First-principles data

When Br-site O in monoclinic ordered Cs₀.₄Rb₀.₆Br (#12) (Wyckoff position 4i (0.21, 0, 0.3)) is calculated with r²SCAN+rVV10 with HSE06 band edges, the ZPL position for hole capture by a center of charge -1 is 3.25 eV, the Franck–Condon shift for hole capture at charge -1 is 1.03 eV, the average phonon energy ⟨ħω⟩ for hole trapping at a defect of charge -1 is 11 meV, the lower bound to the Huang-Rhys S factor for hole capture at a centre in charge state -1 is 97.1, the classical NMP hole-capture barrier (initial charge state -1) is 1.20 eV and the PL band maximum ħω_max for radiative capture of a VBM hole in charge state -1 is 2.23 eV.